DFT results

Q: What does DFT (r2SCAN) give for orthorhombic La$_2$GaSbO$_7$ (No. 74)?
A: The electron density-of-states effective mass is 0.37 m0, the 300 K effective density of conduction-band states N$_C$ is 5.6e+18 cm^-3, the splitting between the lowest and second-lowest conduction bands is 1.74 eV, the hole effective mass m$_p$* is 5.4 m0, the valence band DOS mass is 9.0 m0 and the VB effective density of states at 300 K is 6.8e+20 cm^-3.

Task: estimate the DFT (r2SCAN) result for rhombohedral Mg$_2$Ni$_3$Ga$_2$ (No. 166).
Answer: mean net atomic charge of Mg from Bader analysis 1.57 e, mean net atomic charge of Ni from Bader analysis -1.05 e and mean net atomic charge of Ga from Bader analysis 0.01 e

Task: estimate the r²SCAN with HSE06 band edges result for P incorporated on the N sublattice in cubic Cu$_3$N (No. 221) (in equilibrium with the competing phases the host would decompose into).
Answer: energy of formation for net charge 0 with the electron chemical potential at the VBM 2.35 eV

Q: What does DFT (r2SCAN) give for orthorhombic HfFeAs (No. 62)?
A: The cell volume per atom is 15.5 Å3/atom.

Q: What does r²SCAN+U give for monoclinic Cr(SO$_4$)F (No. 15)?
A: The maximum phonon wavenumber is 1260 1/cm, the highest LO phonon frequency at Γ is 1250 1/cm, the average phonon frequency is 497 1/cm, the equivalent Debye temperature for the first phonon frequency moment is 954 K, the width of the largest phonon bandgap is 367 1/cm and the phonon zero-point energy E$_{ZP}$ is 92.5 meV per atom.

Task: estimate the HSE06 + spin-orbit coupling result for orthorhombic BaAgAuSe$_2$ (No. 67).
Answer: undoped Seebeck coefficient α at 600 K (scattering rate ∝ DOS) 657 uV/K and undoped Seebeck coefficient α at 900 K (scattering rate ∝ DOS) 472 uV/K

Q: What does MN15 give for rhombohedral ordered Cd$_{0.75}$Hg$_{0.25}$S$_{0.5}$Se$_{0.5}$ (No. 160)?
A: The computed bandgap is 2.28 eV.

Q: What does r²SCAN+U give for orthorhombic ZnFeCrO$_4$ (No. 74)?
A: The calculated density is 5.34 g/cm³ and the ΔE vs. competing phases is 0 meV per atom.

Q: What does r²SCAN+rVV10 give for Al–Ge–O glass (30.8 at.% Al, 7.7 at.% Ge and 61.5 at.% O) (remark: a learned potential made the glass; this method failed its lab check; its conductivities tend to be low)?
A: The vibrational thermal conductivity at 100 K in the Allen–Feldman model is 0.502 W/m·K, the vibrational thermal conductivity at 150 K in the Allen–Feldman model is 0.780 W/m·K, the vibrational thermal conductivity at 200 K in the Allen–Feldman model is 0.993 W/m·K, the vibrational thermal conductivity at 250 K in the Allen–Feldman model is 1.15 W/m·K, the vibrational thermal conductivity at 400 K in the Allen–Feldman model is 1.42 W/m·K and the vibrational thermal conductivity at 500 K in the Allen–Feldman model is 1.50 W/m·K.

Q: What does r²SCAN+DMFT at 600 K with a fixed double counting give for monoclinic NiCoSe$_4$ (No. 10) (double counting: fixed, bands: r2scan, kelvin: 600)?
A: The smaller of the magnetic-ion shares of the valence and conduction band edge states in DMFT, taken as 0 when no gap exists or a wide band sets it is 0.00 %.

Q: What does DFT (LDA) give for 1T-TaS$_2$ (No. 164) (+3.6% [11-20] uniaxial strain)?
A: The lowest q = 0 optical phonon frequency ν$_{opt}$ (minus sign if imaginary) is 225.2 1/cm.

Q: What does hybrid DFT (HSE06) give for tetragonal RhSbO$_4$ (No. 109)?
A: The computed direct band gap is 2.15 eV.

Q: What does hybrid DFT (HSE06) give for tetragonal AuPO$_4$ (No. 82)?
A: The computed direct band gap is 3.67 eV, the computed band gap with SOC is 3.36 eV and the computed direct gap E$_g$,dir with spin-orbit coupling included is 3.55 eV.

Q: What does DFT (r2SCAN) give for orthorhombic ordered V$_3$Sn$_{0.75}$Ge$_{0.25}$ (No. 47)?
A: The electric field gradient V$_{zz}$ at Ge is -3.85 ×10²¹ V/m², the asymmetry parameter η of the Ge EFG tensor is 0.47, the magnitude of C$_Q$(Ge) is 18.2 MHz and the highest NQR transition frequency for Ge is 2.98 MHz.

Q: What does DFT (r2SCAN) give for hexagonal Am$_2$Ge (No. 189)?
A: The partial DOS of Am 6d states at E$_F$ per eV and Am atom is 0.43, the partial DOS of Am 5f states at E$_F$ per eV and Am atom is 0.61, the partial DOS of Ge 4s states at E$_F$ per eV and Ge atom is 0.019 and the partial DOS of Ge 4p states at E$_F$ per eV and Ge atom is 0.23.

Task: estimate the CAM-B3LYP result for YMnO3 (P63cm) (on the r2SCAN+U structure).
Answer: computed bandgap 5.88 eV
In the lab, it shows an optical gap of 1.28 eV (hexagonal, single crystal, 298 K, absorption edge).

Q: What does DFT (LDA) give for orthorhombic Sc$_2$HfN (No. 71) (-1.2% biaxial strain parallel to (001))?
A: The DOS near E$_F$ (about ±0.2 eV) is 0.826 states/eV per atom and the average band velocity magnitude at E$_F$ is 2.819 10⁵ m/s.

Q: What does DFT (r2SCAN) give for trigonal CoMnGaCrN$_4$ (No. 156)?
A: The calculated density is 6.20 g/cm³, the ΔE vs. competing phases is 96 meV per atom, the cohesive energy of the solid is 4.61 eV atom⁻¹ and the DOS at the Fermi level is 0.30 per eV per atom.

Q: What does DFT (r2SCAN) give for tetragonal Hf$_3$ZrZnGa$_{11}$ (No. 99)?
A: The density of states at the Fermi level with spin-orbit coupling is 0.22 per eV per atom.

Task: estimate the HSE06 + spin-orbit coupling result for electrons in the conduction band of cubic ordered Hg$_{0.25}$Zn$_{0.75}$S (No. 215).
Answer: peak thermoelectric power factor per relaxation time at 300 K 1.7 ×10¹⁰ W/(m K² s), peak thermoelectric power factor per relaxation time at 600 K 4.6 ×10¹⁰ W/(m K² s) and peak thermoelectric power factor per relaxation time at 900 K 8.3 ×10¹⁰ W/(m K² s)

Task: estimate the r²SCAN+rVV10 shifted to the HSE06 gap result for C22H30NiS4 (P-1).
Answer: absorption threshold for vertical transitions at α = 1 μm⁻¹ 3.18 eV, computed offset of the absorption onset above the band gap 0.15 eV, absorption threshold for vertical transitions at α = 10 μm⁻¹ 4.84 eV, direct optical absorption coefficient α at λ = 589 nm 0.00 per μm and ideal solar cell efficiency η (thickness L = 0.5 μm, direct absorption) 0.7 %

Q: What does r²SCAN+rVV10 give for hexagonal La$_3$MnGaSe$_7$ (No. 173)?
A: The C11 is 93.2 GPa, the C12 is 30.0 GPa, the C13 is 44.9 GPa, the C33 is 61.9 GPa and the C44 is 32.5 GPa.

Q: What does DFT (r2SCAN) give for tetragonal ThCoGe$_3$ (No. 107)?
A: The net spin moment is 0.00 μB/atom.

Q: What does DFT (r2SCAN) give for rhombohedral BaNi$_2$Cu (No. 166)?
A: The interband contribution to ε$_2$ at 3 eV is 11 and the interband contribution to ε$_2$ at 5 eV is 3.3.

Q: What does r²SCAN+U give for monoclinic MgMnScO$_4$ (No. 15)?
A: The cell volume per atom is 11.4 Å3/atom.

Task: estimate the DFT (r2SCAN) result for Ca2SiTe4 (I-42m).
Answer: cell volume per atom 42.1 Å3/atom

Q: What does DFT (r2SCAN) give for orthorhombic ordered Cd$_{0.75}$Mg$_{0.25}$O (No. 47)?
A: The cell volume per atom is 12.3 Å3/atom.

Task: estimate the r²SCAN+rVV10 result for CsMnSbSe3 (Cmc21).
Answer: computed direct band gap 0.91 eV and computed band gap with SOC 0.83 eV

Task: estimate the DFT (PBEsol) result for orthorhombic AuNaS (No. 63).
Answer: Voigt–Reuss–Hill shear modulus 8.03 GPa, isotropic Young's modulus in the Voigt–Reuss–Hill (VRH) scheme 21.48 GPa, polycrystalline Poisson's ratio ν (Hill average) 0.337, longitudinal wave velocity of the polycrystalline aggregate 2.308 km s⁻¹ and transverse elastic wave velocity in the polycrystal 1.143 km s⁻¹

Q: What does DFT (r2SCAN) give for orthorhombic ZrAsP (No. 62)?
A: The electric field gradient V$_{zz}$ at Zr is 1.51 ×10²¹ V/m², the asymmetry parameter η of the Zr EFG tensor is 0.25, the magnitude of C$_Q$(Zr) is 6.44 MHz, the highest NQR transition frequency for Zr is 1.91 MHz, the electric field gradient V$_{zz}$ at As is -23.1 ×10²¹ V/m² and the asymmetry parameter η of the As EFG tensor is 0.10.

Task: estimate the r²SCAN+rVV10 result for monoclinic Sr$_6$TeSe$_2$S$_3$ (No. 12) (at a temperature of 300 K).
Answer: wavenumber below which vibrational modes carry 50% of the heat current 48 1/cm and wavenumber below which vibrational modes carry 90% of the heat current 104 1/cm

Task: estimate the DFT (r2SCAN) result for tetragonal ordered Mg$_{0.5}$Cd$_{0.5}$CoNiIn (No. 115) (1:1 superlattice) (remark: doubtful).
Answer: cell volume per atom 15.0 Å3/atom